formula  space group  theory  remark  result
MnSnF6  P-1  HSE06  -  conventional cell volume 129.7 Å³; number of formula units Z 1
H1 Lu1 O1  F-43m  r²SCAN  -  volume of the conventional unit cell (12 atoms) 137.4 Å³
EuNbO4  I41/a  r²SCAN  -  volume of the unit cell 308.9 Å³; number of formula units Z 4
Sn2SSe3  Pm  PBE+D3(BJ)  -  unit-cell volume 148.2 Å³; number of atoms in the cell 6
Co3 Fe4  Cm  r²SCAN  -  unit cell volume 159.9 Å³; number of atoms in the cell 14
K1 Na1 Pb7  P3m1  PET-OMAD-S (machine-learned potential)  doubtful: it relaxed to a cell whose proportions differ from the given one's by over 8%  conventional cell volume 306.2 Å³; number of formula units Z 1; volume per atom 34.02 Å³
α-AgF2  Pbca  r²SCAN  -  unit cell volume (12 atoms) 167.3 Å³
C1 Ni1 O4 Sr1  Ccc2  PBE+U  -  cell volume (Z = 8) 843.4 Å³